Simulation summary

r²SCAN+rVV10 predicts that Ba4OSb2 [No. 107] has a K/G of 1.75, a P-wave velocity VP of 3.49 km s⁻¹, a vt of 1.99 km s⁻¹, a mean sound velocity vm of 2.21 km s⁻¹, a θ_Debye of 199 K and a minimum lattice contribution to the thermal conductivity of 0.38 W m-1 K-1.
r2SCAN gives Al2NRhTi3 [No. 227] an interband contribution to ε2 at 0.5 eV of 98, an interband contribution to ε2 at 0.75 eV of 56, an interband contribution to ε2 at 1 eV of 37, an interband contribution to ε2 at 1.25 eV of 27, an interband contribution to ε2 at 1.5 eV of 27 and an interband contribution to ε2 at 2 eV of 16.
r²SCAN+rVV10 predicts that Al2AsBi [No. 115] has a theoretical density of 5.21 g/cm3, a formation energy with respect to competing phases of 77 meV/atom and a cohesive energy of 3.50 eV per atom.
r2SCAN gives CNbPTi [No. 164] a reflectance dip wavelength of 390 nm and a reflectivity at the bottom of the spectral dip of 47 %.
r²SCAN with HSE06 band edges predicts that Sc on Mg's site in rutile MgF2 [P42/mnm] has a ZPL position for hole capture by a center of charge 0 of 7.72 eV.
r2SCAN predicts that CoGe2Ni [No. 11] has a density of electronic states g(E) within roughly 0.2 eV on either side of the Fermi level of 0.496 states/eV per atom.
r²SCAN+rVV10 gives BaPo [No. 225] a mean onsite force constant of the barium atoms of 54 N/m and a mean onsite force constant of the polonium atoms of 51 N/m.
r2SCAN gives PdRuTa2 [No. 123] a mean interband ε″ (800–2500 nm) of 46.
r²SCAN+rVV10 predicts that tetragonal Zr2Ni(211)/tetragonal YSi2(001) has a work of separation (WoS) of 3.83 J/m^2, a shortest distance across the interface of 2.19 Å and a V_CPD of -0.44 eV.
HSE06 predicts that Rb3Ce2ScS6 [C2/m] has a computed Eg of 2.81 eV.
r2SCAN predicts that Lu2O7Si2 [No. 12] has a mean separation ⟨d⟩ between lutetium and its 6 closest neighbors of 2.225 Å.
r2SCAN predicts that CuGa3Ge2Sc3 [No. 189] has a L* value of 78, a CIE a* of 3, a b* (CIELAB color) of -1 and a colour coordinate C* (CIELAB) of 3.
r²SCAN + spin-orbit coupling gives holes in Ba4Ta2O9 [P63/m] (remark: The holes are so heavy that they may hop rather than move in bands, which the calculation assumes) a S at carrier concentration 1e+18 cm⁻³ and T = 300 K of 754 μV/K, a S at carrier concentration 1e+19 cm⁻³ and T = 300 K of 556 μV/K, a S at carrier concentration 1e+20 cm⁻³ and T = 300 K of 358 μV/K and a S at carrier concentration 1e+21 cm⁻³ and T = 300 K of 160 μV/K.
r²SCAN+rVV10 with HSE06 band edges gives a missing Th atom in Ba3S2Se5Th [No. 44] (remark: further charges may be stable) a number of unpaired electrons (q = +2) of 0.00, a number of unpaired electrons (q = +1) of 1, a number of unpaired electrons (q = 0) of 0.00, a number of unpaired electrons (q = -1) of 1, a number of unpaired electrons (q = -2) of 0.00 and a number of unpaired electrons (q = -3) of 1.
r²SCAN + spin-orbit coupling gives LiP5 [No. 33] an undoped thermopower S at 900 K with relaxation time inversely proportional to the DOS of -448 μV/K.
r²SCAN with HSE06 band edges predicts that substitutional Sn on the Sb site in BrF3RbSb [No. 2] has a zero-phonon line (ZPL) for electron capture at q = 0 of 3.12 eV, a Franck–Condon relaxation energy on electron trapping by the 0 charge state of 1.49 eV, an average phonon energy for electron capture in charge state 0 of 33 meV, a Huang–Rhys factor S (lower bound, electron capture, q = 0) of 44.6, a classical ΔEb for nonradiative electron capture at charge 0 of 0.44 eV and a luminescence peak if a centre of charge 0 captures an electron radiatively of 1.63 eV.
r²SCAN+rVV10 gives sylvanite AgAuTe4 an optical dielectric constant (real part, 633 nm) of 6.2 and an ε″(633 nm) of 24.
HSE06+BSE predicts that RhC6N6H3 [P-31m] (on the lattice of CoC6N6H3) has a lowest dipole-allowed exciton energy of 6.182 eV and a refractive index at 589 nm including excitonic effects of 1.825.
r²SCAN+rVV10 gives Bi2Sb2Te3 [No. 166] an interband contribution to ε2 at 3 eV of 12 and an interband contribution to ε2 at 5 eV of 2.8.
In the lab, Al2Be3O18Si6 (P6/mcc) shows a = 9.215, c = 9.192 Å (beryl). r²SCAN+D4 predicts that Al2Be3O18Si6 [No. 192] has an a-axis lattice constant of 9.202 Å and a c-axis length of 9.197 Å.
r2SCAN gives a neutral missing Al atom in Al2Pt9W [No. 123] (Al-rich) an energy of formation of 2.83 eV.
r2SCAN gives NiTaV [No. 74] a magnetic moment on the tantalum atom of 0.07 Bohr magnetons, a magnetic moment on the vanadium atom of 0.31 Bohr magnetons and a magnetic moment on the nickel atom of 0.38 Bohr magnetons.
r²SCAN+rVV10 gives Ba3BiRh [No. 221] an average QTAIM atomic volume of Ba of 31.1 Å³, an average QTAIM atomic volume of Rh of 29.9 Å³ and an average QTAIM atomic volume of Bi of 69.1 Å³.
r2SCAN gives FeSiW [No. 62] a volume per atom of 12.9 Å3/atom.